Simulation summary

r²SCAN gives FeV3Nb2 in P63/mmc a unscreened plasma energy of free electrons of 3.28 eV, a least unscreened plasma energy over polarisations of 3.02 eV, a lowest plasmon of 9.98 eV, a sunlight absorbed by an opaque piece of 38 %, a daylight through a 10 nm film of 13 % and a width of hyperbolic range of 0.00 eV. r²SCAN predicts that AuRhCa in Imma has a unscreened plasma energy of free electrons of 4.07 eV, a least unscreened plasma energy over polarisations of 3.83 eV, a lowest plasmon of 10.80 eV, a plasmonic quality −ε1/ε2 at 633 nm of 0.36, a sunlight absorbed by an opaque piece of 36 % and a daylight through a 10 nm film of 26 %. r²SCAN predicts that Ir3Ca2As4 in Fmmm has a unscreened plasma energy of free electrons of 2.56 eV, a least unscreened plasma energy over polarisations of 2.14 eV, a lowest plasmon of 18.57 eV, a sunlight absorbed by an opaque piece of 55 %, a daylight through a 10 nm film of 24 % and a width of hyperbolic range of 0.00 eV. r²SCAN gives Ir6WV in P-6m2 a unscreened plasma energy of free electrons of 4.82 eV, a least unscreened plasma energy over polarisations of 4.50 eV, a sunlight absorbed by an opaque piece of 38 %, a daylight through a 10 nm film of 9 %, a width of hyperbolic range of 0.00 eV and a mean interband ε2 from 800 to 2500 nm of 37. r²SCAN predicts that GaZn3Rh3 in Cmmm has a unscreened plasma energy of free electrons of 5.25 eV, a least unscreened plasma energy over polarisations of 4.95 eV, a lowest plasmon of 13.88 eV, a plasmonic quality −ε1/ε2 at 633 nm of 0.15, a sunlight absorbed by an opaque piece of 42 % and a daylight through a 10 nm film of 29 %. r2SCAN+rVV10 predicts that Sc2BiTe in Pbcm has a unscreened plasma energy of free electrons of 3.00 eV, a least unscreened plasma energy over polarisations of 2.61 eV, a lowest plasmon of 16.24 eV, a sunlight absorbed by an opaque piece of 61 %, a daylight through a 10 nm film of 36 % and a width of hyperbolic range of 0.00 eV. r²SCAN predicts that NiCoSrAs2 in I-4m2 has a unscreened plasma energy of free electrons of 4.21 eV, a least unscreened plasma energy over polarisations of 3.68 eV, a lowest plasmon of 15.47 eV, a plasmonic quality −ε1/ε2 at 633 nm of 0.28, a sunlight absorbed by an opaque piece of 48 % and a daylight through a 10 nm film of 49 %. r²SCAN predicts that NbZrSi2 in Pmc21 has a unscreened plasma energy of free electrons of 3.98 eV, a least unscreened plasma energy over polarisations of 3.70 eV, a lowest plasmon of 18.89 eV, a sunlight absorbed by an opaque piece of 44 %, a daylight through a 10 nm film of 25 % and a width of hyperbolic range of 0.00 eV. r²SCAN predicts that Rh9Y4Si5 in R-3m has a unscreened plasma energy of free electrons of 3.29 eV, a least unscreened plasma energy over polarisations of 2.31 eV, a lowest plasmon of 18.63 eV, a plasmonic quality −ε1/ε2 at 633 nm of 0.11, a sunlight absorbed by an opaque piece of 39 % and a daylight through a 10 nm film of 24 %. r²SCAN gives Ga4Pt3IrSr2 in P-4m2 a unscreened plasma energy of free electrons of 4.03 eV, a least unscreened plasma energy over polarisations of 3.22 eV, a lowest plasmon of 13.13 eV, a plasmonic quality −ε1/ε2 at 633 nm of 0.33, a sunlight absorbed by an opaque piece of 37 % and a daylight through a 10 nm film of 26 %. r²SCAN gives BiAu14Ag in P4/mmm a unscreened plasma energy of free electrons of 5.75 eV, a least unscreened plasma energy over polarisations of 5.39 eV, a plasmonic quality −ε1/ε2 at 633 nm of 1.6, a sunlight absorbed by an opaque piece of 25 %, a daylight through a 10 nm film of 40 % and a width of hyperbolic range of 0.00 eV. r²SCAN gives ZnZr2Si in P21/m a unscreened plasma energy of free electrons of 3.76 eV, a least unscreened plasma energy over polarisations of 2.44 eV, a lowest plasmon of 16.64 eV, a sunlight absorbed by an opaque piece of 50 %, a daylight through a 10 nm film of 32 % and a width of hyperbolic range of 0.00 eV. r²SCAN gives FeNi4S4 in I-42m a unscreened plasma energy of free electrons of 2.98 eV, a least unscreened plasma energy over polarisations of 2.87 eV, a lowest plasmon of 21.44 eV, a plasmonic quality −ε1/ε2 at 633 nm of 0.41, a sunlight absorbed by an opaque piece of 43 % and a daylight through a 10 nm film of 34 %. r²SCAN predicts that V4GaSn in P4/mmm has a unscreened plasma energy of free electrons of 1.84 eV, a least unscreened plasma energy over polarisations of 0.77 eV, a lowest plasmon of 18.57 eV, a sunlight absorbed by an opaque piece of 47 %, a daylight through a 10 nm film of 15 % and a width of hyperbolic range of 0.00 eV. r²SCAN predicts that Ga8Rh3La3 in C2/m has a unscreened plasma energy of free electrons of 2.80 eV, a least unscreened plasma energy over polarisations of 1.94 eV, a lowest plasmon of 13.75 eV, a plasmonic quality −ε1/ε2 at 633 nm of 0.05, a sunlight absorbed by an opaque piece of 42 % and a daylight through a 10 nm film of 22 %. r²SCAN gives In2ZnCa2 in C2/m a unscreened plasma energy of free electrons of 3.79 eV, a least unscreened plasma energy over polarisations of 3.02 eV, a lowest plasmon of 11.22 eV, a plasmonic quality −ε1/ε2 at 633 nm of 0.41, a sunlight absorbed by an opaque piece of 40 % and a daylight through a 10 nm film of 29 %.